Calculated properties

Calculations on AlSCl (space group P21/m) with HSE06+D3 yield a lowest Γ-point phonon frequency excluding acoustic modes (imaginary reported as negative) of 63.17 cm^-1.

Calculations on Rb2MnCl5Br (space group I4mm, no. 107) with HSE06 yield a lowest Γ-point phonon frequency excluding acoustic modes (imaginary reported as negative) of 33.16 cm^-1.